{"compound": "monoclinic Sc2Ti4C3", "space_group": "C2/m", "method": "PET-MAD-S 1.6 (machine-learned potential)", "E_f [eV per atom]": -0.66}
{"compound": "tetragonal CrWPt10", "space_group": "I4/mmm", "method": "DFT-HSE06", "density of states within about 0.4 eV of the Fermi energy [states/eV per atom]": 0.625, "DOS spin polarization near EF [%]": -28.11, "largest local magnetic moment (spin contribution) [μB]": 2.938}